Calculated properties

Q: What does rSCAN give for ThTlInF6 (P-6) (remark: doubtful: it includes the strain energy of another functional's geometry)?
A: The E_f is -3.33 eV atom⁻¹.

Q: What does r²SCAN give for Zn₂Ge₂AsP₃ (C2, No. 5)?
A: The E_f is -0.27 eV atom⁻¹.